Simulation summary

| Crystal | Space group | Method | Result |
|---|---|---|---|
| Sr₂CoTi₂O₇ | Cmcm, No. 63 | r²SCAN+U | unit-cell volume 631.7 Å³; number of atoms in the cell 48; volume per atom 13.16 Å³ |
| MgHg3Te4 | I-42m | DFT-PBEsol | unit cell volume 547.3 Å³; number of formula units Z 2; volume per atom 34.20 Å³ |
| AuCu3-type YIn₃ | Pm-3m, No. 221 | DFT-r2SCAN | unit cell volume (Z = 1) 98.26 Å³ |
| Ag2W2O7 | P-1 | DFT-r2SCAN | cell volume 300.5 Å³; number of formula units Z 2; volume per atom 13.66 Å³ |
| GaNbC₂ | P6₃mc, No. 186 | DFT-PBEsol | unit cell volume (8 atoms) 106.2 Å³ |
| LiSr₂Mg₂N₃ | P3m1, No. 156 | r²SCAN+rVV10 | volume of the unit cell (Z = 1) 113.7 Å³ |
| Li₂Mn₃AsO₈ | C2/m, No. 12 | PBE+U | cell volume 302.7 Å³; number of atoms in the cell 28 |
| WSSe | P3m1, No. 156 | GFN1-xTB (tight binding) | cell volume V (12 atoms) 214.6 Å³ |
| Ba2Mg3In4Al | P-4m2 | DFT-r2SCAN | volume of the unit cell (10 atoms) 286.8 Å³ |
| TaMo2C2 | R-3m | DFT-r2SCAN | cell volume (hexagonal axes, Z = 3) 179.2 Å³ |
| cubic HfO2 | Fm-3m | DFT-PBE | volume of the unit cell (Z = 4) 128.6 Å³ |
| PtAlNbO₆ | Pbcn, No. 60 | DFT-r2SCAN | conventional cell volume 371.2 Å³; number of atoms in the cell 36 |
| Ba₄Al₃Si₃H₄ | R3m, No. 160 | r²SCAN+rVV10 | volume of the conventional unit cell (hexagonal axes, Z = 3) 906.8 Å³; volume per atom 21.59 Å³ |
| Li₆S₂ClI | P4/mmm, No. 123 | MACE-MPA-0 (machine-learned potential) | unit cell volume (10 atoms) 205.1 Å³ |
| InAl₂C | P6₃/mmc, No. 194 | rMS-RPBEl | cell volume V 119.7 Å³; number of formula units Z 2 |
| CaLa₂Co₂ThO₈ | P4/mmm, No. 123 | DFT-HSE06 | unit cell volume (Z = 1) 193.2 Å³ |
| CaCo₂As₂ | I4/mmm, No. 139 | DFT-r2SCAN | unit cell volume (10 atoms) 161.7 Å³ |
| Cd₂Sn₂PAs₃ | C2, No. 5 | BEEF-vdW | unit cell volume 467.4 Å³; number of formula units Z 2 |
| RbInC2O6 | R-3 | r²SCAN+D3(BJ) | volume of the unit cell (hexagonal axes, Z = 3) 418.2 Å³ |
| BeCuS₂ | P-4m2, No. 115 | DFT-r2SCAN | unit cell volume 63.06 Å³; number of formula units Z 1 |
| PtPd₂Cu | P4/mmm, No. 123 | DFT-r2SCAN | unit cell volume 56.89 Å³; number of atoms in the cell 4 |
| HgGaAsTe | P3m1 | DFT-r2SCAN | unit cell volume (4 atoms) 113.8 Å³ |
| HfTiSi₄ | Amm2, No. 38 | DFT-PBEsol | unit cell volume 179.0 Å³; number of formula units Z 2; volume per atom 14.92 Å³ |
| Li₂RaPbSe₄ | I-42m, No. 121 | r²SCAN+SOC | cell volume (Z = 2) 463.2 Å³ |